According to GGA-PBEsol, B2 CoFe in Pm-3m has a DOS within ~0.2 eV of EF of 0.784 states/eV per atom, a ⟨vF⟩ of 3.761 10⁵ m/s, a spin polarization P close to the Fermi level of -60.27 % and a largest on-site spin moment of 2.742 μ_B. Experimentally, it has an ordered moment of 2.9 μB (for Fe, ordered alloy, neutron diffraction and magnetometer). At the HISS level, the (100) surface plane of Y3Pd2 in P4/mbm, No. 127 (15.4-Å-thick slab) shows a DOS within ~0.2 eV of EF of 0.783 states/eV per atom.